[PET-OMat-S+D3(BJ) (machine-learned potential)] corundum-type In2O3 [R-3c]: unit-cell volume (hexagonal axes, 30 atoms) = 391.3 Å³
[r²SCAN] Sc2RhB6 [Pbam]: unit-cell volume = 343.4 Å³, number of atoms in the cell = 36